Calculated properties

When electrons in ScGaO$_3$ in P6$_3$cm is calculated with HSE06+SOC, the peak relaxation-time-normalized power factor at 300 K is 2.6 ×10¹⁰ W/(m K² s) and the peak relaxation-time-normalized power factor at 900 K is 14 ×10¹⁰ W/(m K² s).

When electrons in CaPtGe2 in Immm is calculated with r²SCAN+SOC (remark: The undoped crystal's own electrons and holes change the coefficient by 10 μV/K or more up to 10²⁰ per cm³ at 300 K, up to 10²¹ at 600 K and up to 10²¹ at 900 K, and the second set's often at heavier doping and lower temperature too. Those values hang on the overlap, and on giving electrons and holes the same relaxation time. HSE06 gives these bands no gap), the peak relaxation-time-normalized power factor at 300 K is 1.2 ×10¹⁰ W/(m K² s), the peak relaxation-time-normalized power factor at 600 K is 3.0 ×10¹⁰ W/(m K² s) and the peak relaxation-time-normalized power factor at 900 K is 4.8 ×10¹⁰ W/(m K² s).

We ran r²SCAN+SOC on holes in Bi$_6$O$_8$S in R$\bar{3}$ and found that its peak relaxation-time-normalized power factor at 300 K is 19 ×10¹⁰ W/(m K² s), its peak relaxation-time-normalized power factor at 600 K is 28 ×10¹⁰ W/(m K² s) and its peak relaxation-time-normalized power factor at 900 K is 29 ×10¹⁰ W/(m K² s).

When electrons in DyAsO4 in I41/amd is calculated with r²SCAN+SOC, the peak relaxation-time-normalized power factor at 300 K is 2.8 ×10¹⁰ W/(m K² s), the peak relaxation-time-normalized power factor at 600 K is 7.6 ×10¹⁰ W/(m K² s) and the peak relaxation-time-normalized power factor at 900 K is 14 ×10¹⁰ W/(m K² s).

When electrons in CaSeO$_3$ in P2$_1$/c is calculated with r²SCAN+SOC, the peak relaxation-time-normalized power factor at 300 K is 8.3 ×10¹⁰ W/(m K² s), the peak relaxation-time-normalized power factor at 600 K is 21 ×10¹⁰ W/(m K² s) and the peak relaxation-time-normalized power factor at 900 K is 28 ×10¹⁰ W/(m K² s).

When electrons in Zn(HSO4)2 in P21/c is calculated with HSE06+SOC, the peak relaxation-time-normalized power factor at 300 K is 3.1 ×10¹⁰ W/(m K² s), the peak relaxation-time-normalized power factor at 600 K is 8.4 ×10¹⁰ W/(m K² s) and the peak relaxation-time-normalized power factor at 900 K is 15 ×10¹⁰ W/(m K² s).

We ran r²SCAN+SOC on holes in rhombohedral Al$_4$C$_3$ and found that its peak relaxation-time-normalized power factor at 300 K is 16 ×10¹⁰ W/(m K² s), its peak relaxation-time-normalized power factor at 600 K is 34 ×10¹⁰ W/(m K² s) and its peak relaxation-time-normalized power factor at 900 K is 51 ×10¹⁰ W/(m K² s).

We ran r²SCAN+SOC on electrons in SrO$_2$ in C2/c and found that its peak relaxation-time-normalized power factor at 300 K is 39 ×10¹⁰ W/(m K² s), its peak relaxation-time-normalized power factor at 600 K is 81 ×10¹⁰ W/(m K² s) and its peak relaxation-time-normalized power factor at 900 K is 110 ×10¹⁰ W/(m K² s).

We ran HSE06+SOC on electrons in Lu$_2$Si$_2$O$_7$ in P4$_3$2$_1$2 and found that its peak relaxation-time-normalized power factor at 300 K is 2.8 ×10¹⁰ W/(m K² s), its peak relaxation-time-normalized power factor at 600 K is 7.2 ×10¹⁰ W/(m K² s) and its peak relaxation-time-normalized power factor at 900 K is 12 ×10¹⁰ W/(m K² s).

When holes in KYP2O7 in Cmcm is calculated with HSE06+SOC, the peak relaxation-time-normalized power factor at 300 K is 13 ×10¹⁰ W/(m K² s), the peak relaxation-time-normalized power factor at 600 K is 24 ×10¹⁰ W/(m K² s) and the peak relaxation-time-normalized power factor at 900 K is 26 ×10¹⁰ W/(m K² s).

We ran HSE06+SOC on electrons in ZrTi$_2$Ni$_4$As$_4$ in Pm and found that its peak relaxation-time-normalized power factor at 300 K is 1.5 ×10¹⁰ W/(m K² s), its peak relaxation-time-normalized power factor at 600 K is 3.9 ×10¹⁰ W/(m K² s) and its peak relaxation-time-normalized power factor at 900 K is 2.9 ×10¹⁰ W/(m K² s).

We ran HSE06+SOC on holes in SrCa$_8$Sb$_6$ in R$\bar{3}$ and found that its peak relaxation-time-normalized power factor at 300 K is 4.0 ×10¹⁰ W/(m K² s), its peak relaxation-time-normalized power factor at 600 K is 9.7 ×10¹⁰ W/(m K² s) and its peak relaxation-time-normalized power factor at 900 K is 16 ×10¹⁰ W/(m K² s).

We ran HSE06+SOC on electrons in SrCa$_2$As$_2$ in P$\bar{3}$m1 and found that its peak relaxation-time-normalized power factor at 300 K is 11 ×10¹⁰ W/(m K² s), its peak relaxation-time-normalized power factor at 600 K is 31 ×10¹⁰ W/(m K² s) and its peak relaxation-time-normalized power factor at 900 K is 51 ×10¹⁰ W/(m K² s).

When holes in SrTiSi$_2$O$_7$ in Cmcm is calculated with r²SCAN+SOC, the peak relaxation-time-normalized power factor at 300 K is 15 ×10¹⁰ W/(m K² s), the peak relaxation-time-normalized power factor at 600 K is 26 ×10¹⁰ W/(m K² s) and the peak relaxation-time-normalized power factor at 900 K is 30 ×10¹⁰ W/(m K² s).

When holes in grossite (CaAl$_4$O$_7$) is calculated with HSE06+SOC, the peak relaxation-time-normalized power factor at 300 K is 14 ×10¹⁰ W/(m K² s), the peak relaxation-time-normalized power factor at 600 K is 19 ×10¹⁰ W/(m K² s) and the peak relaxation-time-normalized power factor at 900 K is 22 ×10¹⁰ W/(m K² s).

When electrons in CsAlF$_4$·2H$_2$O in C2/c is calculated with r²SCAN+SOC, the peak relaxation-time-normalized power factor at 300 K is 3.0 ×10¹⁰ W/(m K² s), the peak relaxation-time-normalized power factor at 600 K is 8.2 ×10¹⁰ W/(m K² s) and the peak relaxation-time-normalized power factor at 900 K is 15 ×10¹⁰ W/(m K² s).

We ran HSE06+SOC on electrons in Ba$_2$AgCuS$_2$F$_2$ in P$\bar{4}$m2 and found that its peak relaxation-time-normalized power factor at 300 K is 2.5 ×10¹⁰ W/(m K² s), its peak relaxation-time-normalized power factor at 600 K is 6.6 ×10¹⁰ W/(m K² s) and its peak relaxation-time-normalized power factor at 900 K is 11 ×10¹⁰ W/(m K² s).

When electrons in CuInS$_2$ in R3m is calculated with HSE06+SOC, the peak relaxation-time-normalized power factor at 300 K is 1.3 ×10¹⁰ W/(m K² s), the peak relaxation-time-normalized power factor at 600 K is 3.9 ×10¹⁰ W/(m K² s) and the peak relaxation-time-normalized power factor at 900 K is 7.1 ×10¹⁰ W/(m K² s).

We ran HSE06+SOC on electrons in GaNbO$_4$ in Pnc2 and found that its peak relaxation-time-normalized power factor at 300 K is 27 ×10¹⁰ W/(m K² s), its peak relaxation-time-normalized power factor at 600 K is 33 ×10¹⁰ W/(m K² s) and its peak relaxation-time-normalized power factor at 900 K is 31 ×10¹⁰ W/(m K² s).

When holes in SrZrV$_2$O$_8$ in P$\bar{3}$m1 is calculated with r²SCAN+SOC, the peak relaxation-time-normalized power factor at 300 K is 8.3 ×10¹⁰ W/(m K² s), the peak relaxation-time-normalized power factor at 600 K is 26 ×10¹⁰ W/(m K² s) and the peak relaxation-time-normalized power factor at 900 K is 38 ×10¹⁰ W/(m K² s).

When holes in LaSiO3F in P-62c is calculated with r²SCAN+SOC, the peak relaxation-time-normalized power factor at 300 K is 14 ×10¹⁰ W/(m K² s), the peak relaxation-time-normalized power factor at 600 K is 27 ×10¹⁰ W/(m K² s) and the peak relaxation-time-normalized power factor at 900 K is 28 ×10¹⁰ W/(m K² s).

When holes in BaRu2Ge2 in Fddd is calculated with r²SCAN+SOC (remark: The undoped crystal's own electrons and holes change the coefficient by 10 μV/K or more up to 10²¹ per cm³ at 300 K, up to 10²¹ at 600 K and up to 10²¹ at 900 K, and the second set's often at heavier doping and lower temperature too. Those values hang on the overlap, and on giving electrons and holes the same relaxation time. HSE06 gives these bands no gap), the peak relaxation-time-normalized power factor at 300 K is 8.4 ×10¹⁰ W/(m K² s), the peak relaxation-time-normalized power factor at 600 K is 12 ×10¹⁰ W/(m K² s) and the peak relaxation-time-normalized power factor at 900 K is 9.5 ×10¹⁰ W/(m K² s).

When holes in BiMgO3 in R3 is calculated with HSE06+SOC, the peak relaxation-time-normalized power factor at 300 K is 13 ×10¹⁰ W/(m K² s), the peak relaxation-time-normalized power factor at 600 K is 22 ×10¹⁰ W/(m K² s) and the peak relaxation-time-normalized power factor at 900 K is 25 ×10¹⁰ W/(m K² s).

We ran HSE06+SOC on holes in BaAsS$_2$ in P2$_1$/c and found that its peak relaxation-time-normalized power factor at 300 K is 16 ×10¹⁰ W/(m K² s), its peak relaxation-time-normalized power factor at 600 K is 25 ×10¹⁰ W/(m K² s) and its peak relaxation-time-normalized power factor at 900 K is 28 ×10¹⁰ W/(m K² s).

When electrons in In$_2$GeTe in I$\bar{4}$2d is calculated with HSE06+SOC, the peak relaxation-time-normalized power factor at 300 K is 0.65 ×10¹⁰ W/(m K² s), the peak relaxation-time-normalized power factor at 600 K is 1.8 ×10¹⁰ W/(m K² s) and the peak relaxation-time-normalized power factor at 900 K is 4.3 ×10¹⁰ W/(m K² s).

When holes in Ag$_2$MgSnS$_4$ in P$\bar{4}$2m is calculated with HSE06+SOC, the peak relaxation-time-normalized power factor at 300 K is 13 ×10¹⁰ W/(m K² s), the peak relaxation-time-normalized power factor at 600 K is 38 ×10¹⁰ W/(m K² s) and the peak relaxation-time-normalized power factor at 900 K is 56 ×10¹⁰ W/(m K² s).

We ran r²SCAN+SOC on electrons in K$_2$CN$_2$ in C2/m and found that its peak relaxation-time-normalized power factor at 300 K is 3.6 ×10¹⁰ W/(m K² s), its peak relaxation-time-normalized power factor at 600 K is 9.9 ×10¹⁰ W/(m K² s) and its peak relaxation-time-normalized power factor at 900 K is 18 ×10¹⁰ W/(m K² s).

We ran HSE06+SOC on holes in magnesite (MgCO$_3$) and found that its peak relaxation-time-normalized power factor at 300 K is 45 ×10¹⁰ W/(m K² s), its peak relaxation-time-normalized power factor at 600 K is 64 ×10¹⁰ W/(m K² s) and its peak relaxation-time-normalized power factor at 900 K is 68 ×10¹⁰ W/(m K² s).

When holes in orthorhombic Al$_2$Mo$_3$O$_{12}$ is calculated with r²SCAN+SOC, the peak relaxation-time-normalized power factor at 300 K is 6.2 ×10¹⁰ W/(m K² s).

When electrons in CuIrSiS$_4$ in Imma is calculated with r²SCAN+SOC, the peak thermoelectric power factor per relaxation time at 300 K for a thermopower magnitude of 100 μV/K or more is 2.9 ×10¹⁰ W/(m K² s).

When electrons in Dy$_2$O$_2$(CN$_2$) in P$\bar{3}$m1 is calculated with r²SCAN+SOC, the peak thermoelectric power factor per relaxation time at 300 K for a thermopower magnitude of 100 μV/K or more is 3.8 ×10¹⁰ W/(m K² s) and the peak thermoelectric power factor per relaxation time at 600 K for a thermopower magnitude of 100 μV/K or more is 19 ×10¹⁰ W/(m K² s).

We ran r²SCAN+SOC on holes in ScV$_3$O$_9$ in C2/c (remark: The holes are so heavy that they may hop rather than move in bands, which the calculation assumes) and found that its peak relaxation-time-normalized power factor at 300 K is 7.5 ×10¹⁰ W/(m K² s), its peak relaxation-time-normalized power factor at 600 K is 9.3 ×10¹⁰ W/(m K² s) and its peak relaxation-time-normalized power factor at 900 K is 9.9 ×10¹⁰ W/(m K² s).